DFT results

crystal; symmetry; functional; reflectance at 450 nm [%]; reflectance at 550 nm [%]; reflectance at 633 nm [%]; reflectance at 650 nm [%]
zirconium zinc germanide (ZrZnGe); No. 129; r²SCAN; 54; 49; 47; 47
Zr2Co3Pt intermetallic; No. 166; r²SCAN; 57; 59; 61; 61
NbPd2 intermetallic; No. 139; r²SCAN; 53; 50; 49; 50
IrCuZn2 intermetallic; No. 139; r²SCAN; 54; 61; 65; 65
La4RhZn3 intermetallic; No. 123; r²SCAN; 57; 57; 55; 56
RhPt intermetallic; No. 12; r²SCAN; 76; 81; 81; 81
Cu5Si2S7; No. 9; r²SCAN; 27; 20; 20; 19
barium calcium copper antimonide (BaCaCuSb2); No. 36; r²SCAN+rVV10; 34; 32; 29; 28
yttrium platinum telluride (Y5PtTe4); No. 139; r²SCAN+rVV10; 30; 22; 20; 22
TiVIr2; P4/mmm; r²SCAN; 59; 59; 55; 54
ScCu4Ga intermetallic; No. 216; r²SCAN; 62; 69; 76; 75
La8AgIn2 intermetallic; No. 71; r²SCAN; 61; 63; 64; 65
BaCuZn4 intermetallic; No. 12; r²SCAN; 65; 67; 62; 62
hafnium aluminum nitride (Hf2AlN); No. 166; r²SCAN; 53; 53; 52; 52
Sc3Bi intermetallic; No. 139; r²SCAN; 42; 49; 47; 47
barium silver silicide (BaAgSi); No. 71; r²SCAN; 40; 48; 55; 56